Calculated properties

Cu4Au5Ga2 in C2/m, No. 12 by r2SCAN meta-GGA → energy above the convex hull 41 meV atom⁻¹, cohesive energy per atom 3.56 eV per atom, N(EF) 0.27 per eV per atom, γ_band 7.2 mJ/(mol K²), crystal density 13.87 g/cm3, ΔHf (incl. SOC) -0.083 eV per atom
Mn6FeCo in P4/mmm, No. 123 by r2SCAN meta-GGA → Cv (T = 50 K) 31.2 J/(mol K), Cv (T = 100 K) 107.2 J/(mol K), Cv (T = 200 K) 168.0 J/(mol K), Cv (T = 298 K) 184.0 J/(mol K), Cv (T = 600 K) 196.0 J/(mol K), Cv (T = 1000 K) 198.4 J/(mol K)
Bi3Sb2 in Cm, No. 8 by r2SCAN+rVV10 → cohesive energy per atom 2.65 eV per atom, N(EF) 0.03 per eV per atom, γ_band 0.35 mJ/(mol K²), crystal density 8.58 g/cm3, ΔHf (incl. SOC) 0.019 eV per atom
NaSnS2 in R-3m by r2SCAN meta-GGA → energy above the convex hull 90 meV atom⁻¹, cohesive energy per atom 3.37 eV per atom, N(EF) 0.58 per eV per atom, γ_band 5.48 mJ/(mol K²), crystal density 3.89 g/cm3, ΔHf (incl. SOC) -0.801 eV per atom
Ho2Cr2C3 in C2/m by r2SCAN meta-GGA → energy above the convex hull 0.0 meV atom⁻¹, N(EF) 0.39 per eV per atom, γ_band 6.37 mJ/(mol K²), crystal density 8.42 g/cm3, net magnetisation without the 4f contribution 0.00 μB per formula unit
Mn4SnC2As in P-6m2, No. 187 by PBEsol+DMFT (remark: not the ground state) → Sommerfeld coefficient γ 64.392 mJ/(mol K²)
BaMnIrAs2 in I-4m2, No. 119 by r2SCAN meta-GGA → energy above the convex hull 74 meV atom⁻¹, cohesive energy per atom 4.42 eV per atom, N(EF) 0.43 per eV per atom, γ_band 5.10 mJ/(mol K²), crystal density 8.21 g/cm3, ΔHf (incl. SOC) -0.794 eV per atom
TiPt5Al in P4/mmm, No. 123 by r2SCAN meta-GGA → energy above the convex hull 20 meV atom⁻¹, cohesive energy per atom 6.13 eV per atom, N(EF) 0.33 per eV per atom, γ_band 5.46 mJ/(mol K²), crystal density 16.02 g/cm3, ΔHf (incl. SOC) -0.860 eV per atom